First-principles data

Mg2ZnS3 (Cc), electrons | HSE06 + spin-orbit coupling | Seebeck coefficient (1e+18 cm⁻³ doping, 300 K): -316 μV K⁻¹ | Seebeck coefficient (1e+19 cm⁻³ doping, 300 K): -138 μV K⁻¹ | Seebeck coefficient (1e+20 cm⁻³ doping, 300 K): -36 μV K⁻¹
As₄Hf₂NiPd₃Zr (Pm), n-type carriers | r2SCAN + spin-orbit coupling (remark: The undoped crystal's own electrons and holes change the coefficient by 10 μV/K or more up to 10²¹ per cm³ at 300 K, up to 10²¹ at 600 K and up to 10²¹ at 900 K, and the second set's often at heavier doping and lower temperature too. Those values hang on the overlap, and on giving electrons and holes the same relaxation time. r2SCAN can close a real gap. HSE06 gives these bands no gap) | Seebeck coefficient (1e+18 cm⁻³ doping, 300 K): -5 μV K⁻¹ | Seebeck coefficient (1e+19 cm⁻³ doping, 300 K): -6 μV K⁻¹ | Seebeck coefficient (1e+20 cm⁻³ doping, 300 K): -10 μV K⁻¹ | Seebeck coefficient (1e+21 cm⁻³ doping, 300 K): -23 μV K⁻¹
Ruddlesden–Popper Ag₂La₂O₁₀Ti₃, hole transport | r2SCAN + spin-orbit coupling | Seebeck coefficient (1e+18 cm⁻³ doping, 300 K): 818 μV K⁻¹ | Seebeck coefficient (1e+19 cm⁻³ doping, 300 K): 619 μV K⁻¹ | Seebeck coefficient (1e+20 cm⁻³ doping, 300 K): 421 μV K⁻¹ | Seebeck coefficient (1e+21 cm⁻³ doping, 300 K): 224 μV K⁻¹
O₂SrZn (Pna2₁), n-type carriers | HSE06 + spin-orbit coupling | Seebeck coefficient (1e+18 cm⁻³ doping, 300 K): -364 μV K⁻¹ | Seebeck coefficient (1e+19 cm⁻³ doping, 300 K): -177 μV K⁻¹ | Seebeck coefficient (1e+20 cm⁻³ doping, 300 K): -52 μV K⁻¹
HgZnSe2 (P-4m2), holes | HSE06 + spin-orbit coupling | Seebeck coefficient (1e+18 cm⁻³ doping, 300 K): 387 μV K⁻¹ | Seebeck coefficient (1e+19 cm⁻³ doping, 300 K): 222 μV K⁻¹ | Seebeck coefficient (1e+20 cm⁻³ doping, 300 K): 117 μV K⁻¹ | Seebeck coefficient (1e+21 cm⁻³ doping, 300 K): 39 μV K⁻¹
Al₂F₂O₈P₂Sr (P2₁2₁2₁), n-type carriers | r2SCAN + spin-orbit coupling | Seebeck coefficient (1e+18 cm⁻³ doping, 300 K): -437 μV K⁻¹ | Seebeck coefficient (1e+19 cm⁻³ doping, 300 K): -246 μV K⁻¹ | Seebeck coefficient (1e+20 cm⁻³ doping, 300 K): -94 μV K⁻¹ | Seebeck coefficient (1e+21 cm⁻³ doping, 300 K): -18 μV K⁻¹
Be₄H₂O₉Si₂ (Cmc2₁), hole transport | r2SCAN + spin-orbit coupling | Seebeck coefficient (1e+18 cm⁻³ doping, 300 K): 740 μV K⁻¹ | Seebeck coefficient (1e+19 cm⁻³ doping, 300 K): 542 μV K⁻¹ | Seebeck coefficient (1e+20 cm⁻³ doping, 300 K): 343 μV K⁻¹ | Seebeck coefficient (1e+21 cm⁻³ doping, 300 K): 146 μV K⁻¹
As₂BaSrZn (Cmc2₁), hole transport | HSE06 + spin-orbit coupling | Seebeck coefficient (1e+18 cm⁻³ doping, 300 K): 402 μV K⁻¹ | Seebeck coefficient (1e+19 cm⁻³ doping, 300 K): 218 μV K⁻¹ | Seebeck coefficient (1e+20 cm⁻³ doping, 300 K): 103 μV K⁻¹ | Seebeck coefficient (1e+21 cm⁻³ doping, 300 K): 33 μV K⁻¹
AsPSiZn (Cc), n-type carriers | r2SCAN + spin-orbit coupling | Seebeck coefficient (1e+18 cm⁻³ doping, 300 K): -435 μV K⁻¹ | Seebeck coefficient (1e+19 cm⁻³ doping, 300 K): -252 μV K⁻¹ | Seebeck coefficient (1e+20 cm⁻³ doping, 300 K): -122 μV K⁻¹ | Seebeck coefficient (1e+21 cm⁻³ doping, 300 K): -34 μV K⁻¹
MoS₄Se₄W₃ (P3m1), hole transport | HSE06 + spin-orbit coupling | Seebeck coefficient (1e+18 cm⁻³ doping, 300 K): 405 μV K⁻¹ | Seebeck coefficient (1e+19 cm⁻³ doping, 300 K): 208 μV K⁻¹ | Seebeck coefficient (1e+20 cm⁻³ doping, 300 K): 53 μV K⁻¹ | Seebeck coefficient (1e+21 cm⁻³ doping, 300 K): 29 μV K⁻¹
Sr(ClO3)2 (Fdd2), electrons | r2SCAN + spin-orbit coupling | Seebeck coefficient (1e+18 cm⁻³ doping, 300 K): -654 μV K⁻¹ | Seebeck coefficient (1e+19 cm⁻³ doping, 300 K): -456 μV K⁻¹ | Seebeck coefficient (1e+20 cm⁻³ doping, 300 K): -263 μV K⁻¹ | Seebeck coefficient (1e+21 cm⁻³ doping, 300 K): -100 μV K⁻¹
AlLa₃O₆ (Cmc2₁), hole transport | r2SCAN + spin-orbit coupling | Seebeck coefficient (1e+18 cm⁻³ doping, 300 K): 682 μV K⁻¹ | Seebeck coefficient (1e+19 cm⁻³ doping, 300 K): 484 μV K⁻¹ | Seebeck coefficient (1e+20 cm⁻³ doping, 300 K): 287 μV K⁻¹ | Seebeck coefficient (1e+21 cm⁻³ doping, 300 K): 105 μV K⁻¹